DFT results

PET-OMAD-S (machine-learned potential) gives Hf3 O8 W1 [Pmmm, orthorhombic] a unit cell volume (Z = 1) of 124.7 Å³. DFT (PBEsol) gives Au1 La1 Sn1 [P6₃/mmc, hexagonal] a unit cell volume of 154.6 Å³ and a number of formula units Z of 2. r2SCAN meta-GGA gives Cs2 Hf1 O4 Sr1 [C222₁, orthorhombic] a volume of the conventional unit cell (Z = 4) of 791.0 Å³. GFN1-xTB (tight binding) gives N8 Pb1 Si5 [Pm, monoclinic] a cell volume V (Z = 1) of 172.8 Å³ and a volume per atom of 12.34 Å³. DFT (PBE) predicts that NiB [Cmcm] has a unit cell volume (8 atoms) of 64.73 Å³ and a volume per atom of 8.091 Å³. HSE06 hybrid DFT gives Pu1 Rh3 [Pm-3m, cubic] (remark: doubtful: the cells may be in different spin or electronic states, so their differences needn't come from the stated change) a unit cell volume (Z = 1) of 62.75 Å³ and a volume per atom of 15.69 Å³. r2SCAN meta-GGA gives Al9 Ba2 [R-3c, rhombohedral] a unit-cell volume (hexagonal axes) of 1546 Å³ and a number of formula units Z of 6. r2SCAN meta-GGA predicts that Cu1 Mn4 N2 Zn1 [Amm2, orthorhombic] has a cell volume (16 atoms) of 185.1 Å³.